| formula | symmetry | theory | remark | result |
|---|---|---|---|---|
| Ta₃N₄ | Amm2, no. 38 | r2SCAN meta-GGA | - | unit cell volume (Z = 2) 145.3 Å³ |
| CsSr2BiO5 | Immm | HSE06 hybrid DFT | - | unit cell volume 316.9 Å³; number of atoms in the cell 18 |
| CdLi₂SiSe₄ | I-4, no. 82 | DFT (PBEsol) | - | unit cell volume (Z = 2) 382.2 Å³ |
| WOI₂ | Pmmn, no. 59 | r²SCAN+rVV10 | - | unit cell volume (Z = 6) 681.8 Å³ |
| EuScSb | I4/mmm | r²SCAN+rVV10 | - | unit cell volume (12 atoms) 337.3 Å³ |
| Zr₂BaSrO₆ | Pmm2, no. 25 | rigid-ion Morse (force field) | doubtful | unit cell volume 145.8 Å³; number of formula units Z 1 |
| CsRbInBr5 | Pmmm | r2SCAN meta-GGA | - | unit cell volume 323.6 Å³; number of atoms in the cell 8 |
| CoFeSi₂ | P2₁, no. 4 | DFT (PBEsol) | - | unit cell volume 85.36 Å³; number of formula units Z 2; volume per atom 10.67 Å³ |
| InCuNi₂ | P4/mmm, no. 123 | SCAN | - | unit cell volume (4 atoms) 50.85 Å³ |
| Sn₂Ir₂Mg | P4/nmm, no. 129 | HSE12s | - | unit cell volume (10 atoms) 202.8 Å³ |
| Mg₃SSe₂ | Immm, no. 71 | r2SCAN meta-GGA | - | unit cell volume (12 atoms) 233.0 Å³ |
| InAl₅As₃Bi₃ | P3m1, no. 156 | DFT-LDA | - | unit cell volume (Z = 1) 328.1 Å³; volume per atom 27.34 Å³ |
| Nb2W2S5TeSe2 | Pm | r²SCAN+D3(BJ) | - | unit cell volume (12 atoms) 244.8 Å³ |
| Mn₄PSb₃ | Pm, no. 6 | r2SCAN meta-GGA | doubtful: it relaxed to a cell whose proportions differ from the given one's by over 8% | unit cell volume 160.5 Å³; number of formula units Z 1 |
| TiNi₂O₄ | Fd-3m, no. 227 | HSE06 hybrid DFT | - | unit cell volume (Z = 8) 578.5 Å³ |
| Y3N | C2/m | r2SCAN meta-GGA | - | unit cell volume (Z = 4) 395.5 Å³ |
| TaCu₄O₄ | P2, no. 3 | r2SCAN meta-GGA | - | unit cell volume 926.6 Å³; number of atoms in the cell 72 |
| GeBiSbS4 | R3m | rev-vdW-DF2 | - | unit cell volume (hexagonal axes) 500.8 Å³; number of atoms in the cell 21; volume per atom 23.85 Å³ |
| Al₂ZnS₄ | P-42m, no. 111 | DFT (PBEsol) | - | unit cell volume (7 atoms) 140.8 Å³ |
| HgSn₂Pb₂Se₅ | Cm, no. 8 | r2SCAN meta-GGA | - | unit cell volume 570.8 Å³; number of atoms in the cell 20; volume per atom 28.54 Å³ |
| C | R-3m, no. 166 | rVV10 | - | unit cell volume (hexagonal axes, 12 atoms) 109.7 Å³ |
| BaCs₂Cl₄ | I4/mmm, no. 139 | PBEsol+D3(BJ) | - | unit cell volume (Z = 2) 576.1 Å³ |
| CuZrGe | P4/nmm, no. 129 | SevenNet-l3i5 (machine-learned potential) | - | unit cell volume (6 atoms) 99.67 Å³; volume per atom 16.61 Å³ |
| PbKOF | F-43m, no. 216 | vdW-DF-cx | - | unit cell volume 1208 Å³; number of atoms in the cell 64 |